Task: estimate the r2SCAN+rVV10 with HSE06 band edges result for Tm on Pb's site in PbIBr (Pnma) (remark: further charges may be stable; 4f levels left out).
Answer: ε(1−/1+) − Ev 2.85 eV and Ec − ε(1−/1+) 0.41 eV

Q: What does PBEsol give for D022 zirconium trialuminide?
A: The softest optical mode frequency at q = 0 (negative if unstable) is 135.6 cm^-1.